First-principles data

## orthorhombic As1 Li2 Na1 O4 in Pmn2₁, temperature: 600 K
DFT-r2SCAN results
frequency at which the normalised accumulated lattice thermal conductivity reaches 50%: 67 cm⁻¹
frequency at which the normalised accumulated lattice thermal conductivity reaches 90%: 259 cm⁻¹

## cubic ordered In₀.₂₅Al₀.₇₅As in P4̄3m
DFT-r2SCAN results
asymmetry parameter of the electric field gradient at As: 0.00
As NQCC (absolute value): 17.7 MHz
highest nuclear quadrupole resonance frequency of arsenic: 8.87 MHz